Calculated properties

Na2Se2 (P63/mmc); r2SCAN+rVV10; electron DOS effective mass: 0.35 m0; N_C (300 K): 5.2e+18 cm⁻³; energy of the next conduction band above the lowest one: 1.55 eV; hole effective mass: 1.8 m0; density of states effective mass of holes: 4.4 m0; valence-band effective DOS at room temperature: 2.3e+20 cm⁻³
orthorhombic La3YSb4 (Cmmm); r2SCAN+rVV10; modulus of rigidity: 34.7 GPa; elastic modulus (E): 86.9 GPa; transverse contraction ratio: 0.25; crystallographic density D_x: 6.15 g cm⁻³; hydrostatic bulk modulus: 58.9 GPa; elastic anisotropy (universal index): 1.4
tetragonal La2Ta3NbRu6 (I4mm); HSE03; near-Fermi-level density of states (DOS, window half-width ≈ 0.4 eV): 0.468 states/eV per atom
film of HfN on 3C-SiC(001); r2SCAN with HSE06 band edges (remark: this method failed its lab check); n-SBH: 0.32 eV; p-SBH: 1.91 eV
tetragonal Cd4Te2SeS (I-42m), calculated at 300 K; r2SCAN+rVV10; median MFP of heat-carrying phonons: 98 nm; median v_g (heat carriers): 1.7 km s⁻¹; median lifetime of the phonons responsible for heat conduction: 59 ps
monoclinic Ba2LaTaO6 (C2/m), (11-1) surface, O-terminated, with LaTaO2 beneath, from the bulk band edges; r²SCAN; surface IP: 5.3 eV
AgZnGaSe3 (Cm); r2SCAN+D3(BJ); volume per atom: 24 Å³/atom
tetragonal ScPt4ZnGa2 (P4/mmm); r²SCAN; calculated band gap: 0.0 eV
orthorhombic sodium calcium orthophosphate (Pnma); HSE; calculated smallest valence-to-conduction band separation at the same k-point: 6.69 eV
K4CdAsP (R3m); r2SCAN+rVV10; m* of holes parallel to the (001) plane: 2.6 m0; hole eff. mass (c direction): 11 m0
triclinic AgBiP2S6 (P-1); r2SCAN+rVV10; hole effective mass m_h* at 11° to the [1−10] axis: 0.93 m0; hole effective mass m_h* at 5° to the [110] axis: 2.8 m0; hole eff. mass (c direction): 17 m0
monoclinic Fe2CoPtNi8 (P2/m), Zn substitutional on Fe, 1-in-4 replacement; GGA-PBEsol; near-Fermi-level density of states (DOS, window half-width ≈ 0.4 eV): 1.117 states/eV per atom; spin polarization P close to the Fermi level: -47.99 %; total spin magnetic moment of the cell: 21.12 μB; largest on-site spin moment: 2.780 μB
I4/mmm Ba2ZrS4(001) on Fd-3m Si(100); r2SCAN+rVV10 with HSE06 band edges; VBO (Ba2ZrS4 relative to Si): -1.60 eV; CBO (Ba2ZrS4 relative to Si): -1.35 eV
InWO4 (Cmmm), (010) surface, ending in O over InWO2, from the bulk band edges; r2SCAN+U; surface electron affinity (EA): 4.1 eV
hexagonal Ca3AgGa3Sn2 (P-62m); r²SCAN; principal component of the electric field gradient at the calcium site: -1.16 ×10²¹ V/m²; quadrupole asymmetry parameter for calcium: 0.68; Ca quadrupolar coupling magnitude: 1.14 MHz; highest-frequency Ca NQR line: 0.233 MHz; principal component of the electric field gradient at the silver site: -3.65 ×10²¹ V/m²; quadrupole asymmetry parameter for silver: 0.00
orthorhombic YSc5Pd6 (Cmmm); r²SCAN; average volume of yttrium atoms by Bader partitioning: 14.7 Å³; average volume of scandium atoms by Bader partitioning: 11.1 Å³; average volume of palladium atoms by Bader partitioning: 25.3 Å³
trigonal SrPtTeO6 (P312), calculated at 600 K; r²SCAN; percentage ratio of third-order to harmonic forces under classical thermal sampling: 19; four-phonon percentage of the total scattering rate of heat-carrying phonons: 9; percentage contribution of tunneling to thermal conductivity: 5
orthorhombic SrPdAg2In (Imm2); r²SCAN; Pd quadrupolar coupling magnitude: 93.0 MHz; highest-frequency Pd NQR line: 25.7 MHz; principal component of the electric field gradient at the indium site: 4.58 ×10²¹ V/m²; quadrupole asymmetry parameter for indium: 0.86; In quadrupolar coupling magnitude: 85.4 MHz; highest-frequency In NQR line: 13.3 MHz
monoclinic manganese thiophosphate (P21/c); r²SCAN; electron effective mass at 5° from the c axis: 0.96 m0; electron effective mass at 5° from the normal to the bc plane: 3.5 m0; conduction-band effective mass along b: 6.2 m0
tetragonal NaAlSiO4 (I-4); PET-MAD-S 1.6 (machine-learned potential); polycrystalline shear modulus in the Voigt-Reuss-Hill approximation: 36.49 GPa; Young's modulus (Voigt–Reuss–Hill average): 90.48 GPa; elastic stiffness c11: 114.1 GPa; elastic stiffness c12: 19.16 GPa; elastic stiffness c13: 42.00 GPa; elastic stiffness c33: 87.14 GPa; vs lab value: NaAlSiO4 (nepheline, P63): shear modulus = 31.2 GPa (natural mineral, Vishnevya Mts), Young's modulus = 77.4 GPa (natural mineral, Vishnevya Mts)
tetragonal ZrPd2Al5 (I4/mmm); r²SCAN; closest Pd–Al contact distance: 2.52 Å; closest Zr–Al contact distance: 2.90 Å
monoclinic TiSnF6 (C2/c), holes; HSE06 + spin-orbit coupling; Seebeck coefficient at room temperature and a carrier concentration of 1e+18 cm⁻³: 629 μV/K; Seebeck coefficient at room temperature and a carrier concentration of 1e+19 cm⁻³: 432 μV/K; Seebeck coefficient at room temperature and a carrier concentration of 1e+20 cm⁻³: 243 μV/K; Seebeck coefficient at room temperature and a carrier concentration of 1e+21 cm⁻³: 89 μV/K
hexagonal Zr6MnSe2 (P-62m); r²SCAN; real part of the relative permittivity at 633 nm: 0.79; imaginary permittivity ε″ at 633 nm: 25
Zr4Ge2CN (P-3m1); r²SCAN; ρλ along the worst axis: 22.0 ×10⁻¹⁶ Ω m²
BaPdSi3 (I4mm); AM05; volume per atom: 19 Å³/atom
orthorhombic Sr2ZnSbP (Cmc21), holes; r2SCAN + spin-orbit coupling (remark: The undoped crystal's own electrons and holes change the coefficient by 10 μV/K or more up to 10¹⁸ per cm³ at 600 K and up to 10¹⁹ at 900 K, and the second set's often at heavier doping and lower temperature too. Those values hang on the gap, and on giving electrons and holes the same relaxation time. r2SCAN usually makes a gap too narrow. HSE06 gives these bands a gap of 0.62 eV); Seebeck coefficient at room temperature and a carrier concentration of 1e+18 cm⁻³: 347 μV/K; Seebeck coefficient at room temperature and a carrier concentration of 1e+19 cm⁻³: 164 μV/K; Seebeck coefficient at room temperature and a carrier concentration of 1e+20 cm⁻³: 49 μV/K
tetragonal strontium tin oxide (I4/mcm); TASK; calculated E_g^dir − E_g (TASK): 0.01 eV
tetragonal MgCdO2 (I-42d); GGA-PBEsol (remark: doubtful); average high-frequency dielectric constant: 4.419; mean κ_lat (T = 300 K): 12.78 W m-1 K-1; lattice thermal conductivity perpendicular to the c axis at room temperature: 12.97 W m-1 K-1; lattice thermal conductivity κ_L along c at room temperature: 12.41 W m-1 K-1; mean phonon thermal conductivity κ_ph at room temperature, excluding phonon-isotope scattering: 13.31 W m-1 K-1; mean long-wavelength refractive index: 2.102
orthorhombic RbY2AgS4 (Cmcm); r2SCAN+rVV10; conduction-band effective mass along a: 0.37 m0; conduction-band effective mass along b: 1.2 m0; electron effective mass along [001]: 7.0 m0
cubic Y2RuIr (Fm-3m); r²SCAN (remark: metallic, and in good metals electrons carry most of the heat); B/G ratio: 2.22; longitudinal wave velocity: 4.60 km s⁻¹; transverse speed of sound: 2.44 km s⁻¹; average acoustic velocity: 2.73 km s⁻¹; T_D: 301 K; minimum lattice thermal conductivity κ_min: 0.72 W m-1 K-1
hexagonal Sc2O2S(0001) deposited on trigonal La2O3(0001), fit 3; r2SCAN+rVV10 with HSE06 band edges; VBO (Sc2O2S relative to La2O3): 1.16 eV; CBO (Sc2O2S relative to La2O3): -0.867 eV
arsenopyrite-type FeAsSe, (010) surface, 14.5 Å thin film; HSE; surface IP: 4.8 eV